At the DFT (r2SCAN) level, TiNbPd (P-3m1) shows a convex hull distance ΔE$_{hull}$ of 67 meV atom⁻¹, an atomization energy per atom of 5.38 eV/atom, an electronic density of states at the Fermi level N(E$_{F}$) of 0.85 per eV per atom, an unrenormalised electronic heat capacity coefficient of 5.97 mJ/(mol K²) and a calculated density of 8.52 g/cm3.
According to DFT (r2SCAN), Hf$_{2}$Pt$_{3}$Cu (P4mm) has a convex hull distance ΔE$_{hull}$ of 24 meV atom⁻¹, an atomization energy per atom of 6.61 eV/atom, an electronic density of states at the Fermi level N(E$_{F}$) of 0.28 per eV per atom, an unrenormalised electronic heat capacity coefficient of 4.02 mJ/(mol K²), a calculated density of 16.71 g/cm3 and an energy of formation including the spin-orbit interaction of -0.976 eV/atom.
According to PBEsol+DMFT, HfTi2Si2 (P4/mbm) has a Sommerfeld coefficient γ of 10.125 mJ/(mol K²).
According to DFT (r2SCAN), PaPtCuSi$_{2}$ (I-4m2) has a convex hull distance ΔE$_{hull}$ of 0.0 meV atom⁻¹, an atomization energy per atom of 5.82 eV/atom, an electronic density of states at the Fermi level N(E$_{F}$) of 0.56 per eV per atom, an unrenormalised electronic heat capacity coefficient of 6.60 mJ/(mol K²), a calculated density of 11.09 g/cm3 and an energy of formation including the spin-orbit interaction of -0.769 eV/atom.
At the PET-OMAD-S (machine-learned potential) level, SnPbSi6 (P-42m) shows a lowest q = 0 optical phonon frequency ν$_{opt}$ (minus sign if imaginary) of 46.72 cm-1, a coefficient of linear expansion at 300 K averaged over the three principal axes of 6.104 ppm/K, a mode-averaged Grüneisen parameter at T = 300 K of 0.830, a molar heat capacity at constant pressure and 300 K of 173.76 J/(mol K) and a 298.15 K entropy of 226.00 J/(mol K).
According to DFT (r2SCAN), MgAl(HPO$_{4}$)(PO$_{4}$)·2H$_{2}$O (P2$_{1}$) has a C$_{V}$ at 50 K of 34 J/(mol K), a C$_{V}$ at 100 K of 99 J/(mol K), a C$_{V}$ at 200 K of 198 J/(mol K), a C$_{V}$ at 298 K of 262 J/(mol K), a C$_{V}$ at 600 K of 361 J/(mol K) and a C$_{V}$ at 1000 K of 408 J/(mol K).
According to DFT (r2SCAN), Mn$_{2}$B$_{3}$ (Cmcm) has a convex hull distance ΔE$_{hull}$ of 36 meV atom⁻¹, an atomization energy per atom of 5.36 eV/atom, an electronic density of states at the Fermi level N(E$_{F}$) of 0.43 per eV per atom, an unrenormalised electronic heat capacity coefficient of 5.05 mJ/(mol K²) and a calculated density of 5.79 g/cm3.
At the r²SCAN+rVV10 level, tetradymite (Bi$_{2}$Te$_{2}$S) (R-3m) shows a C$_{V}$ at 50 K of 67.5 J/(mol K), a C$_{V}$ at 100 K of 102.5 J/(mol K), a C$_{V}$ at 200 K of 118.5 J/(mol K), a C$_{V}$ at 298 K of 121.5 J/(mol K), a C$_{V}$ at 600 K of 124.0 J/(mol K) and a C$_{V}$ at 1000 K of 124.5 J/(mol K).
According to PET-OMAD-S (machine-learned potential), quicklime (CaO) (P6$_{3}$/mmc) has a 298.15 K entropy of 40.52 J/(mol K). Experiment gives CaO (Fm-3m) a standard entropy of 9.5 cal/(mol K) (298 K, heat capacity measurements).
At the PBEsol+DMFT level, NiZn$_{2}$Ga (P6$_{3}$/mmc) shows a Sommerfeld coefficient γ of 2.604 mJ/(mol K²).
At the DFT (r2SCAN) level, ScRuRhIn (F-43m) shows a convex hull distance ΔE$_{hull}$ of 24 meV atom⁻¹, an atomization energy per atom of 5.17 eV/atom, an electronic density of states at the Fermi level N(E$_{F}$) of 0.63 per eV per atom, an unrenormalised electronic heat capacity coefficient of 5.88 mJ/(mol K²) and a calculated density of 9.22 g/cm3.
According to PBEsol+DMFT, Ta$_{4}$ReWCr$_{2}$ (Pmm2) has a Sommerfeld coefficient γ of 14.104 mJ/(mol K²).
According to r²SCAN+rVV10, KSbCl$_{6}$ (C2/c) has a vib. entropy (50 K) of 52.8 J/(mol K), a vib. entropy (100 K) of 122.4 J/(mol K), a vib. entropy (200 K) of 228.0 J/(mol K), a vib. entropy (298 K) of 300.0 J/(mol K), a vib. entropy (600 K) of 434.4 J/(mol K) and a vib. entropy (1000 K) of 535.2 J/(mol K).
According to PBEsol+DMFT, a (100)-oriented surface of SrLaCo (Cmcm) (5.9 Å film) (remark: doubtful: a label or description may not fit the structure that was computed) has a Sommerfeld coefficient γ of 17.058 mJ/(mol K²).
According to DFT (r2SCAN), HfTiCoCu (F-43m) has a convex hull distance ΔE$_{hull}$ of 78 meV atom⁻¹, an atomization energy per atom of 5.13 eV/atom, an electronic density of states at the Fermi level N(E$_{F}$) of 0.45 per eV per atom, an unrenormalised electronic heat capacity coefficient of 4.24 mJ/(mol K²), a calculated density of 9.53 g/cm3 and an energy of formation including the spin-orbit interaction of -0.219 eV/atom.
At the DFT (r2SCAN) level, YPt$_{2}$Zn$_{2}$ (P2$_{1}$/m) shows a convex hull distance ΔE$_{hull}$ of 60 meV atom⁻¹, an atomization energy per atom of 4.53 eV/atom, an electronic density of states at the Fermi level N(E$_{F}$) of 0.39 per eV per atom, an unrenormalised electronic heat capacity coefficient of 4.60 mJ/(mol K²), a calculated density of 11 g/cm3 and an energy of formation including the spin-orbit interaction of -0.821 eV/atom.
At the DFT (r2SCAN) level, FeCoAl12 (Amm2) shows a convex hull distance ΔE$_{hull}$ of 31 meV atom⁻¹, an atomization energy per atom of 3.90 eV/atom, an electronic density of states at the Fermi level N(E$_{F}$) of 0.33 per eV per atom, an unrenormalised electronic heat capacity coefficient of 10.8 mJ/(mol K²) and a calculated density of 3.55 g/cm3.
At the PBEsol+DMFT level, HfCoP (P-62m) (on the lattice of NbCoP) shows a Sommerfeld coefficient γ of 4.767 mJ/(mol K²).
According to r²SCAN+rVV10, AgGa$_{5}$Se$_{8}$ (P-42m) has a vib. entropy (50 K) of 76 J/(mol K), a vib. entropy (100 K) of 197 J/(mol K), a vib. entropy (200 K) of 388 J/(mol K), a vib. entropy (298 K) of 515 J/(mol K), a vib. entropy (600 K) of 753 J/(mol K) and a vib. entropy (1000 K) of 930 J/(mol K).
At the DFT (PBEsol) level, BaMg$_{2}$Sb$_{2}$ (I4/mmm) shows a 298.15 K entropy of 206.15 J/(mol K).
According to r²SCAN+rVV10, harmonic, KHf$_{2}$Se$_{4}$ (Cmcm) has a first phonon band gap edge ratio from r2SCAN (upper/lower, 1 when there is no gap) of 1.06, a zero-point vibrational energy (ZPVE) from the r2SCAN meta-GGA of 24.2 meV atom⁻¹ and a harmonic vibrational entropy at 298 K from r2SCAN of 281.4 J/(mol K).
At the PBEsol+DMFT level, Zr$_{6}$NiGa$_{2}$ (P-62m) shows a Sommerfeld coefficient γ of 24.588 mJ/(mol K²).
At the r²SCAN+rVV10 level, melt-quenched amorphous Si-N (30 at.% N, balance Si, 2.607 g/cc) (remark: a learned potential made the glass) shows a phonon entropy S$_{ph}$ (T = 300 K) of 1.83 k_B per atom and a phonon zero-point energy of 83.6 meV atom⁻¹.
According to PBEsol+DMFT, Ir4Co3Ni3 (P4/mmm) (1 + 1 superlattice) has a Sommerfeld coefficient γ of 64.54 mJ/(mol K²).
At the DFT (PBEsol) level, PbSiO$_{4}$ (P2/c) shows a lowest q = 0 optical phonon frequency ν$_{opt}$ (minus sign if imaginary) of 96.44 cm-1, a coefficient of linear expansion at 300 K averaged over the three principal axes of 6.159 ppm/K, a mode-averaged Grüneisen parameter at T = 300 K of 1.199, a molar heat capacity at constant pressure and 300 K of 106.44 J/(mol K) and a 298.15 K entropy of 98.04 J/(mol K).
At the DFT (r2SCAN) level, Hf$_{2}$Pd$_{3}$Au$_{4}$ (C2/m) shows a convex hull distance ΔE$_{hull}$ of 5 meV atom⁻¹, an atomization energy per atom of 4.93 eV/atom, an electronic density of states at the Fermi level N(E$_{F}$) of 0.29 per eV per atom, an unrenormalised electronic heat capacity coefficient of 6.12 mJ/(mol K²), a calculated density of 15.97 g/cm3 and an energy of formation including the spin-orbit interaction of -0.647 eV/atom.
According to PBEsol+DMFT, ZrCo3Al2 (P4/mmm) has a Sommerfeld coefficient γ of 11.334 mJ/(mol K²).
According to PBEsol+DMFT, MoMnCo$_{6}$ (Amm2) has a Sommerfeld coefficient γ of 79.688 mJ/(mol K²).
At the DFT (r2SCAN) level, TiIrGe (Pnma) shows a convex hull distance ΔE$_{hull}$ of 0.0 meV atom⁻¹, an atomization energy per atom of 6.01 eV/atom, an electronic density of states at the Fermi level N(E$_{F}$) of 0.77 per eV per atom, an unrenormalised electronic heat capacity coefficient of 5.46 mJ/(mol K²), a calculated density of 11.37 g/cm3 and an energy of formation including the spin-orbit interaction of -0.768 eV/atom.
According to PBEsol+DMFT, MoRuSi (I4mm) has a Sommerfeld coefficient γ of 5.670 mJ/(mol K²).
According to r²SCAN+rVV10, InSnTe3 (C2/m) has a C$_{V}$ at 50 K of 75.0 J/(mol K), a C$_{V}$ at 100 K of 107.0 J/(mol K), a C$_{V}$ at 200 K of 119.5 J/(mol K), a C$_{V}$ at 298 K of 122.5 J/(mol K), a C$_{V}$ at 600 K of 124.0 J/(mol K) and a C$_{V}$ at 1000 K of 124.5 J/(mol K).
According to DFT (r2SCAN), Sc2Mn17C3 (P1) has a convex hull distance ΔE$_{hull}$ of 80 meV atom⁻¹, an atomization energy per atom of 3.96 eV/atom, an electronic density of states at the Fermi level N(E$_{F}$) of 0.59 per eV per atom, an unrenormalised electronic heat capacity coefficient of 30.6 mJ/(mol K²) and a calculated density of 6.04 g/cm3.